DFT results

When MgPtTe2 (Immm) is calculated with r2SCAN+rVV10, the density of states at the Fermi energy including spin-orbit interaction is 0.14 per eV per atom. We ran r2SCAN on SrLaPdPt (Amm2) and found that its density of states at the Fermi energy including spin-orbit interaction is 0.57 per eV per atom. When AuGaSn (F-43m) is calculated with r2SCAN, the density of states at the Fermi energy including spin-orbit interaction is 0.32 per eV per atom. We ran r2SCAN on HfAu4Al3 (R-3m) and found that its density of states at the Fermi energy including spin-orbit interaction is 0.29 per eV per atom. We ran r2SCAN+rVV10 on Y6BiTe5 (C2/m) and found that its density of states at the Fermi energy including spin-orbit interaction is 0.51 per eV per atom. When La3Ir2Si4 (C2/m) is calculated with r2SCAN, the density of states at the Fermi energy including spin-orbit interaction is 0.36 per eV per atom and the cohesive energy E_c including the spin-orbit interaction is 5.72 eV atom⁻¹. When La6InSb2Te3 (C2/m) is calculated with r2SCAN+rVV10, the density of states at the Fermi energy including spin-orbit interaction is 0.38 per eV per atom. We ran r2SCAN on Sc3Hf4Zr (Pmm2) and found that its density of states at the Fermi energy including spin-orbit interaction is 0.86 per eV per atom and its cohesive energy E_c including the spin-orbit interaction is 5.17 eV atom⁻¹. We ran r2SCAN+rVV10 on CaBi3 (Cmcm) and found that its density of states at the Fermi energy including spin-orbit interaction is 0.48 per eV per atom. When Ba2AuZn (R3m) is calculated with r2SCAN+rVV10, the density of states at the Fermi energy including spin-orbit interaction is 0.92 per eV per atom. When NbRhSb (F-43m) is calculated with r2SCAN, the density of states at the Fermi energy including spin-orbit interaction is 0.64 per eV per atom. We ran r2SCAN+rVV10 on Ba2Au2BiAs (P-6m2) and found that its density of states at the Fermi energy including spin-orbit interaction is 0.10 per eV per atom.